Calculated properties

K2TlIn9Ga6O24 (C2/m) by r2SCAN, with faces that a learned potential relaxed and DFT didn't → E_f (5 nm NP, from slabs relaxed by MLIP, not DFT) -1.764 eV/atom
RbBS3 (P21/c) by r2SCAN+rVV10, with faces that a learned potential relaxed and DFT didn't → E_f (5 nm NP, from slabs relaxed by MLIP, not DFT) -0.804 eV/atom
Bi2Fe4O9 (Pbam) by r2SCAN+U, with faces that a learned potential relaxed and DFT didn't → E_f (5 nm NP, from slabs relaxed by MLIP, not DFT) -1.479 eV/atom
α-NaFeO2 (R-3m) by r2SCAN+U, with faces that a learned potential relaxed and DFT didn't → E_f (5 nm NP, from slabs relaxed by MLIP, not DFT) -1.719 eV/atom
Rb2TeSe3 (P213) by r2SCAN+rVV10, with faces that a learned potential relaxed and DFT didn't → E_f (5 nm NP, from slabs relaxed by MLIP, not DFT) -0.746 eV/atom
Cs3Mo12O36(AsO4) (I23) by r2SCAN+U, with faces that a learned potential relaxed and DFT didn't → E_f (5 nm NP, from slabs relaxed by MLIP, not DFT) -1.939 eV/atom